Computed values

At the r²SCAN level, BiCu₆O₈ (Fm-3m) shows an energy above hull of 67 meV/atom, a cohesive energy of 4.01 eV/atom, a density of 5.93 g/cm³ and a formation energy with spin-orbit coupling of -0.749 eV/atom.